Simulation summary

- NaFe3S2O14H6 (C2): r2SCAN+U and HSE06 highest infrared-active longitudinal optical mode frequency 3594 cm^-1
- erbium trichloride (ErCl3) (C2/m): r2SCAN and r2SCAN+rVV10 highest infrared-active longitudinal optical mode frequency 281 cm^-1
- Ba5CaTe6 (C2/m): r2SCAN and r2SCAN+rVV10 highest infrared-active longitudinal optical mode frequency 162 cm^-1
- BeZnSe2 (I-42d): r2SCAN meta-GGA highest infrared-active longitudinal optical mode frequency 519 cm^-1